First-principles data

formula & space group & method & result \\
\hline
Ag$_2$InGaSe$_4$ (silver indium gallium selenide) & I$\bar{4}$, tetragonal & r2SCAN+rVV10 shifted to the HSE06 gap & ordinary index n$_o$ at 589 nm (E ⊥ c) 2.98; index of refraction along c at a wavelength of 589 nm 2.86 \\
KLiICl & P3m1, trigonal & r2SCAN+rVV10 shifted to the HSE06 gap & ordinary index n$_o$ at 589 nm (E ⊥ c) 1.71; index of refraction along c at a wavelength of 589 nm 1.67 \\
SrCa$_2$Po$_3$ & Immm, orthorhombic & r2SCAN+rVV10 shifted to the HSE06 gap & n (E ∥ a, λ = 589 nm) 2.95; real part of the refractive index for E ∥ b at 589 nm 2.96; index of refraction along c at a wavelength of 589 nm 2.96 \\
LiCa$_2$IO$_6$ & P2$_1$/c, monoclinic & r2SCAN shifted to the HSE06 gap & n(589 nm) at 18° from c 1.84; real part of the refractive index for E ∥ b at 589 nm 1.85; refractive index at 589 nm in a direction 16° from the a axis 1.85 \\
SrZnOS & Cmcm & r2SCAN shifted to the HSE06 gap & n (E ∥ a, λ = 589 nm) 2.27; real part of the refractive index for E ∥ b at 589 nm 2.19; index of refraction along c at a wavelength of 589 nm 2.10 \\
Zn3V2O8 & Cmce & r2SCAN shifted to the HSE06 gap & n (E ∥ a, λ = 589 nm) 2.23; real part of the refractive index for E ∥ b at 589 nm 2.19; index of refraction along c at a wavelength of 589 nm 2.21 \\
YVIr2Sb2 & Pmn21 & r2SCAN shifted to the HSE06 gap & n (E ∥ a, λ = 589 nm) 5.72; real part of the refractive index for E ∥ b at 589 nm 5.26; index of refraction along c at a wavelength of 589 nm 5.58 \\
Na$_2$CeMgS$_4$ (sodium cerium magnesium sulfide) & P2/m, monoclinic & r2SCAN shifted to the HSE06 gap & n(589 nm) at 32° from c 2.36; real part of the refractive index for E ∥ b at 589 nm 2.61; refractive index at 589 nm in a direction 13° from the a axis 2.72 \\
Na$_3$CoF$_7$ (sodium cobalt fluoride) & Cm, monoclinic & r2SCAN+U shifted to the HSE06 gap & n(589 nm) at 22° from c 1.62; real part of the refractive index for E ∥ b at 589 nm 1.70; refractive index at 589 nm in a direction 48° from the a axis 4.09 \\
Eu$_2$IrH$_5$ (europium iridium hydride) & I4mm, tetragonal & r2SCAN shifted to the HSE06 gap & ordinary index n$_o$ at 589 nm (E ⊥ c) 2.49; index of refraction along c at a wavelength of 589 nm 2.68 \\
Mn3Sb2O4I4 & Cmce & r2SCAN+U+rVV10 shifted to the HSE06 gap & n (E ∥ a, λ = 589 nm) 2.35; real part of the refractive index for E ∥ b at 589 nm 2.18; index of refraction along c at a wavelength of 589 nm 2.18 \\
SrCa$_3$La$_2$Sb$_2$O$_{12}$ & P1, triclinic & r2SCAN shifted to the HSE06 gap & n(589 nm) at 8° from c 1.91; 589 nm refractive index along an indicatrix axis inclined at 24° to b 1.93; refractive index at 589 nm in a direction 25° from the a axis 1.93 \\
NaTl$_3$Mn$_2$Cl$_8$ (sodium thallium manganese chloride) & P$\bar{3}$m1, trigonal & r2SCAN+U+rVV10 shifted to the HSE06 gap & ordinary index n$_o$ at 589 nm (E ⊥ c) 1.85; index of refraction along c at a wavelength of 589 nm 1.96 \\
BaZrGeO$_5$ & C2/c, monoclinic & r2SCAN shifted to the HSE06 gap & n(589 nm) nearly ⊥ bc 1.85; real part of the refractive index for E ∥ b at 589 nm 1.89; n(589 nm) at 8° from c 1.93 \\
K$_5$AgI$_4$ (potassium silver iodide) & I4/mmm, tetragonal & r2SCAN+rVV10 shifted to the HSE06 gap & ordinary index n$_o$ at 589 nm (E ⊥ c) 2.18; index of refraction along c at a wavelength of 589 nm 1.97 \\
CaHgCl$_2$ (calcium mercury chloride) & R$\bar{3}$m, rhombohedral & r2SCAN+rVV10 shifted to the HSE06 gap & ordinary index n$_o$ at 589 nm (E ⊥ c) 2.03; index of refraction along c at a wavelength of 589 nm 1.89 \\
β-silver metavanadate & Cm, monoclinic & r2SCAN shifted to the HSE06 gap & real part of the refractive index for E ∥ b at 589 nm 2.51; n(589 nm) at 7° from c 2.63; n(589 nm) nearly ⊥ bc 2.76 \\
Rb2LiCuH4 & Fddd & r2SCAN shifted to the HSE06 gap & n (E ∥ a, λ = 589 nm) 1.95; real part of the refractive index for E ∥ b at 589 nm 1.86; index of refraction along c at a wavelength of 589 nm 1.84 \\
Rb$_3$Na$_2$PbF$_9$ (rubidium sodium lead fluoride) & P$\bar{3}$m1, trigonal & r2SCAN shifted to the HSE06 gap & ordinary index n$_o$ at 589 nm (E ⊥ c) 1.47; index of refraction along c at a wavelength of 589 nm 1.49 \\
Li$_3$Y$_2$BiSe$_6$ (lithium yttrium bismuth selenide) & C2/m, monoclinic & r2SCAN shifted to the HSE06 gap with spin–orbit coupling & principal refractive index at 589 nm (axis nearly normal to the ab plane) 2.99; real part of the refractive index for E ∥ b at 589 nm 3.16; refractive index at 589 nm in a direction 3° from the a axis 3.17 \\
Cu$_5$(SeO$_3$)$_4$Cl$_2$ & P2$_1$/c, monoclinic & r2SCAN shifted to the HSE06 gap & real part of the refractive index for E ∥ b at 589 nm 1.95; n(589 nm) at 44° from c 1.97; refractive index at 589 nm in a direction 45° from the a axis 2.13 \\
PdP2O6 & Pmna & r2SCAN shifted to the HSE06 gap & n (E ∥ a, λ = 589 nm) 1.76; real part of the refractive index for E ∥ b at 589 nm 1.75; index of refraction along c at a wavelength of 589 nm 1.64 \\
PtS2O6F2 & P-3 & r2SCAN+rVV10 shifted to the HSE06 gap & ordinary index n$_o$ at 589 nm (E ⊥ c) 1.71; index of refraction along c at a wavelength of 589 nm 1.63 \\
Ba6AsN2Br3 & C2/m & r2SCAN+rVV10 shifted to the HSE06 gap & refractive index along c* at a wavelength of 589 nm 2.49; real part of the refractive index for E ∥ b at 589 nm 2.60; n (E ∥ a, λ = 589 nm) 2.61 \\
dysprosium aluminate (DyAlO$_3$) & Pnma, orthorhombic & r2SCAN shifted to the HSE06 gap & n (E ∥ a, λ = 589 nm) 1.93; real part of the refractive index for E ∥ b at 589 nm 1.91; index of refraction along c at a wavelength of 589 nm 1.94 \\
Sr2PbCl6 & P42/mnm & r2SCAN shifted to the HSE06 gap with spin–orbit coupling & ordinary index n$_o$ at 589 nm (E ⊥ c) 1.77; index of refraction along c at a wavelength of 589 nm 1.82 \\
Ra2La4CuPtO10 & Cmmm & r2SCAN shifted to the HSE06 gap & n (E ∥ a, λ = 589 nm) 2.16; real part of the refractive index for E ∥ b at 589 nm 2.15; index of refraction along c at a wavelength of 589 nm 2.19 \\
Mg$_2$Am$_3$Sb$_3$O$_{14}$ & R$\bar{3}$m, rhombohedral & r2SCAN shifted to the HSE06 gap & ordinary index n$_o$ at 589 nm (E ⊥ c) 2.17; index of refraction along c at a wavelength of 589 nm 2.03 \\
C$_{10}$H$_{12}$Br$_4$CuN$_2$ & C2/c, monoclinic & r2SCAN+rVV10 shifted to the HSE06 gap & n(589 nm) at 42° from c 1.81; real part of the refractive index for E ∥ b at 589 nm 1.97; refractive index at 589 nm in a direction 35° from the a axis 1.99 \\
CaGe2O5 & P-1 & r2SCAN shifted to the HSE06 gap & refractive index at 589 nm in a direction 50° from the a axis 1.82; n(589 nm) at 35° from c 1.85; 589 nm refractive index along an indicatrix axis inclined at 40° to b 1.87 \\
C$_{10}$H$_{18}$CaCl$_2$N$_2$O$_4$ & P2$_1$/c, monoclinic & r2SCAN+rVV10 shifted to the HSE06 gap & n(589 nm) at 52° from c 1.60; refractive index at 589 nm in a direction 34° from the a axis 1.64; real part of the refractive index for E ∥ b at 589 nm 1.67 \\
BiRuS & P21/c & r2SCAN shifted to the HSE06 gap & real part of the refractive index for E ∥ b at 589 nm 4.86; refractive index at 589 nm in a direction 52° from the a axis 4.84; n(589 nm) at 30° from c 5.61 \\